With GGA-PBE, we obtain for Cr1 Nb1 Sn1 (Ima2, orthorhombic) (remark: another spin order may be lower) a magnetic moment of 1.61 μB/formula unit.
With r2SCAN+rVV10, we obtain for TlCdAsSe3 (Pmn21) a total spin moment per formula unit of 0.00 μB.
Calculations on Ba4 Nb2 O9 (P6_3/m, hexagonal) with HSE yield a magnetic moment of 0.00 μB per formula unit.
Calculations on La4In2Se7 (P21/m) with r2SCAN+rVV10 yield a magnetic moment of 0.00 μB/formula unit.
Calculations on K3Pt3Si2Bi (P-62m) with GGA-PBEsol yield a net magnetic moment of 0.00 μB/formula unit.
Calculations on Y5Sc4Pt4 (I4/m) with r²SCAN yield a net moment per formula unit of 1.07 μB.
Calculations on Li4 P2 Zn1 (P6_3mc, hexagonal) with r2SCAN+rVV10 yield a magnetic moment of 0.00 μB per formula unit.
With r²SCAN, we obtain for marcasite-type OsP2 (Pnnm) a magnetic moment per formula unit of 0.00 μB.
Calculations on Cs3 In2 Sb3 (Cmcm, orthorhombic) with r2SCAN+rVV10 yield a net moment of 0.00 μB/formula unit.
With r²SCAN, we obtain for Al8 Fe4 Hf1 (I4/mmm, tetragonal) a net moment of 6.19 μB/formula unit.
Calculations on Pd1 Sr8 (Fm-3m, cubic) with GGA-PBEsol yield a magnetic moment of 0.00 μB/formula unit.
Calculations on Cr1 Mn4 V3 (P4/mmm, tetragonal) with r²SCAN yield a magnetic moment per formula unit of 1.22 μB.
Calculations on Al2 O6 Ti1 Y1 (I-42m, tetragonal) with rVV10+U (remark: another spin order may be lower) yield a magnetic moment of 1.0 μB/formula unit.
Calculations on FePt (R-3m) with DFT-LDA yield a magnetic moment of 3.13 μB per formula unit.
Calculations on Ba2 N1 Sn1 Sr1 (R-3m, rhombohedral) with DFT-LDA yield a net magnetic moment of 0.00 μB per formula unit.
With r²SCAN, we obtain for Fe3 Nb2 Ni1 (P6_3/mmc, hexagonal) a magnetic moment of 0.00 μB/formula unit.